Computed values

Al2PSb (space group P-4m2), at 4 GPa; PBEsol; average volume per atom: 23 Å3/atom
ordered In₀.₂₅Ga₀.₇₅P (space group P4̄m2); LDA (remark: doubtful); CBM effective mass: 0.09 m0